Simulation summary

Within a model fitted to full electron-phonon transport (PBEsol, on bands fitted to HSE06's), InAlO3 [P63/mmc] is found to have a peak directionally averaged thermoelectric power factor for holes, predicted by a model fit to full matrix elements of 12 μW/(cm K²).